1. hafnium vanadium carbide (HfVC) in Pnma: DFT (PBE) volume of the conventional unit cell 168.8 Å³, number of atoms in the cell 12, volume per atom 14.06 Å³